Li3ClI2 (Imm2) by DFT-HSE06 → calculated energy band gap 5.21 eV
PtPd6Ba2Sb (C2/m) by DFT-r2SCAN → calculated energy band gap 0.00 eV
CuLa3GeSe7 (P6_3) by revPBE+D3 → calculated energy band gap 1.16 eV; vs measured: band gap 2.0 eV (hexagonal, approximate value)
RbTlTe5 (Cm) by r2SCAN+rVV10 → calculated energy band gap 0.13 eV
CoCrO4 (I41md) by DFT-HSE06 → calculated energy band gap 0.00 eV
Cd2Ca3Se4Te (Cm) by DFT-HSE06 → calculated energy band gap 2.07 eV
MoSeTe (P-3m1) by LDA+SOC → calculated energy band gap 0.00 eV
C8H23Cl2N3V (Cc) by DFT-HSE06 → calculated energy band gap 4.25 eV
LiSiH6I (P1) by DFT-HSE06 → calculated energy band gap 5.85 eV
AlFeNa2Si4O12 (C2) by DFT-HSE06 → calculated energy band gap 4.33 eV
PbS (P6_3mc), +2% biaxial strain in the (0001) plane by rev-vdW-DF2 → calculated energy band gap 0.19 eV; vs measured: unstrained PbS (Fm-3m): band gap 0.4 eV (298 K)
AgZnBSe3 (I212121) by r2SCAN+rVV10 → calculated energy band gap 1.43 eV
NiTi (Pnma), on the lattice of TiIr by DFT-r2SCAN → calculated energy band gap 0.00 eV; vs measured: unstrained NiTi (austenite, Pm-3m): band gap 0 eV (metallic, no gap)
SrZnC2N4 (Cmcm) by DFT-HSE06 → calculated energy band gap 4.35 eV
AlMn2Si (Pmmm) by DFT-r2SCAN → calculated energy band gap 0.00 eV
Mg2MoInO6 (R3), +2% biaxial strain in the (0001) plane by DFT-HSE06 → calculated energy band gap 0.00 eV